First-principles data

DFT (r2SCAN) run on NbSi2C3 in P3m1, at 3 GPa finished: unit-cell parameter a = 3.141 Å, lattice constant c = 16.04 Å, D_calc = 4.486 g cm⁻³, mean NN distance = 1.930 Å, shortest C–neighbor distance in the first coordination shell = 1.879 Å, d_max from C to its first coordination shell = 2.065 Å